Computed values

r²SCAN+rVV10 gives tetragonal ThK2I2Br4 (space group I4/mmm) a mean Bader charge on potassium atoms of 0.90 e, a mean Bader charge on thorium atoms of 2.36 e, a mean Bader charge on iodine atoms of -0.68 e and a mean Bader charge on bromine atoms of -0.70 e. DFT-HSE06 gives a substitutional S impurity at the O site adjacent to a substitutional Zr impurity at the Si site in alpha-quartz SiO2 (space group P3221) an E_b (energy released on pairing) for Fermi level in the middle of the gap of 0.14 eV and an E_b (energy released on pairing) for neutral defects of 0.14 eV. r²SCAN+rVV10 with HSE06 band edges predicts that MoTe2/PtTe2 bilayer has a CBO (MoTe2 − PtTe2) of 0.115 eV. PET-MAD-S 1.6 (machine-learned potential) predicts that TaTiNb5Pd (space group Immm) (+2.4% uniaxial strain along [100], other dimensions held) has an E_strained − E_unstrained of 5.752 meV/atom and a uniaxial normal stress (compression negative) of 4.327 GPa. DFT-r2SCAN predicts that orthorhombic Fe2MnCr (space group Immm) has a Drude plasma energy ħΩ_p of 3.89 eV, an RMS Fermi velocity of 4.39 ×10⁵ m/s, a product of resistivity and mean free path of 15.5 ×10⁻¹⁶ Ω m², a ħω_p,min of 2.73 eV, a maximum Drude plasma frequency of 4.57 eV and a product of resistivity and electron mean free path along the most favourable axis of 12.2 ×10⁻¹⁶ Ω m². DFT-r2SCAN predicts that Dy2W3O12 (space group C2/c) (at 300 K) has a κ_L,a of 2.0 W/m·K, a κ_L along b of 1.8 W/m·K and a lattice thermal conductivity κ_l in the c direction of 2.0 W/m·K. r²SCAN with HSE06 band edges predicts that interstitial La in pyrochlore La2Hf2O7 (space group Fd-3m) (remark: further charges may be stable) has a charge-state transition level (3+/2+) referenced to the VBM of 4.62 eV and a charge-state transition level (3+/2+) under the CBM of 1.36 eV. r²SCAN+rVV10 predicts that the 155Gd Mössbauer spectrum of orthorhombic AuGdBaSe2S (space group Cmcm) has a δ(Gd) relative to the SmPd3 source of 0.59 mm/s, an e²qQ for Gd of 2.13 mm/s, an EFG V_zz (Gd) of 4.85 ×10²¹ V/m² and a η_Q(Gd) of 0.73. PET-MAD-S 1.6 (machine-learned potential) predicts that trigonal GaB2NSb2 (space group P3m1) has a lowest optical phonon frequency at Γ (imaginary shown as negative) of 76.01 cm^-1. DFT-r2SCAN gives triclinic Bi3O10P2 (space group P-1) a Drude plasma energy ħΩ_p of 0.56 eV, an RMS Fermi velocity of 0.91 ×10⁵ m/s, a product of resistivity and mean free path of 157 ×10⁻¹⁶ Ω m², a ħω_p,min of 0.38 eV, a maximum Drude plasma frequency of 0.78 eV and a product of resistivity and electron mean free path along the most favourable axis of 89.0 ×10⁻¹⁶ Ω m². DFT-r2SCAN gives monoclinic Pt3CoGe4 (space group Pm) a mean atomic volume of 16 Å^3/atom. DFT-r2SCAN predicts that the 121Sb Mössbauer spectrum of Li2CuSb (space group F-43m) has an isomer shift (IS) at the Sb site relative to InSb of 2.16 mm/s and an e²qQ for Sb of 0.00 mm/s.